First-principles data

formula & space group & case & theory & remark & result & observed \\
\hline
Ca$_4$N$_2$HCl & R$\bar{3}$m, no. 166 & - & LDA & - & atomic volume 16.4 Å^3/atom & - \\
NiCu$_2$Al & F$\bar{4}$3m, no. 216 & in the unit cell of PtCu$_2$Al & r2SCAN & - & lowest Γ-point phonon frequency excluding acoustic modes (imaginary reported as negative) 129.5 cm^-1 & - \\
Ta$_5$N$_6$ & P6$_3$/mcm, no. 193 & - & r2SCAN & - & elongation of the equilibrium crystal habit 1; ECS flatness 1.02; area-weighted mean surface energy from the Wulff construction 2.184 J m-2; ΔE$_f$ (5 nm particle) -1.120 eV/atom; sphericity of the Wulff shape 0.95 & - \\
CuHgPu$_2$O$_8$ & Pm, no. 6 & - & r2SCAN & - & density of states effective mass for electrons 10 m0; CB effective density of states at 300 K 8.3e+20 cm⁻³; splitting between the lowest CB and the next like-spin CB 0.15 eV; valence-band hole effective mass 7.7 m0; m$_h$* (DOS) 12 m0; effective density of states at the valence band edge at 300 K 1.1e+21 cm⁻³ & - \\
K$_3$Sb$_2$(NO$_3$)$_2$F$_7$ & C2/m, no. 12 & p-type carriers & HSE06 with spin–orbit coupling & The holes are so heavy that they may hop rather than move in bands, which the calculation assumes & thermopower S with 1e+18 carriers/cm³ at 600 K 764 uV/K; thermopower S with 1e+19 carriers/cm³ at 600 K 566 uV/K; thermopower S with 1e+20 carriers/cm³ at 600 K 367 uV/K; thermopower S with 1e+21 carriers/cm³ at 600 K 164 uV/K & - \\
Sc2O3 & Pbcn & - & HSE06 & - & calculated smallest direct band-gap energy E$_g$,dir 5.47 eV & Sc2O3 (cubic, Ia-3): band gap 6.0 eV \\
film of GaP (110) [F$\bar{4}$3m] on SrBi$_2$O$_4$ (100) [C2/m] & - & - & r2SCAN+rVV10 & - & work of separation W$_{sep}$ 0.37 J m-2; shortest nearest-neighbor distance across the interface 1.89 Å; interface dipole potential step ΔV 1.38 eV & - \\
Ca$_3$Mg$_2$Cu$_2$P$_4$ & P$\bar{3}$m1, no. 164 & at a temperature of 300 K & r2SCAN & - & median mean free path Λ of thermal energy carriers 24 nm; median velocity of the phonons responsible for heat conduction 3.0 km s⁻¹; τ$_{median}$ of heat-conducting phonons 8.0 ps & - \\
Sc$_6$FeAl$_2$ & P$\bar{6}$2m, no. 189 & - & r2SCAN & - & bulk modulus K 69 GPa & - \\
AgCdAlTe$_3$ & Cm, no. 8 & - & r2SCAN+rVV10 and r2SCAN & - & elastic constant C$_{11}$ 75.4 GPa; elastic constant C$_{12}$ 31.0 GPa; elastic constant C$_{13}$ 36.5 GPa; elastic constant C$_{22}$ 69.1 GPa; elastic constant C$_{23}$ 37.4 GPa; elastic constant C$_{33}$ 67.3 GPa & - \\
Tl2Sn3Te4 & C2/m & - & r2SCAN+rVV10 & - & interband part of Im ε(ω) at a photon energy of 0.5 eV 0.02; interband part of Im ε(ω) at a photon energy of 0.75 eV 1.6; interband part of Im ε(ω) at a photon energy of 1 eV 15; interband part of Im ε(ω) at a photon energy of 1.25 eV 23; interband part of Im ε(ω) at a photon energy of 1.5 eV 22; interband part of Im ε(ω) at a photon energy of 2 eV 38 & - \\
Hf$_3$Te$_2$ & I4/mmm, no. 139 & -0.75% isotropic strain within the (001) plane & r2SCAN+D3(BJ) & - & out-of-plane strain ε$_⊥$ for the (001) orientation 0.396 % & - \\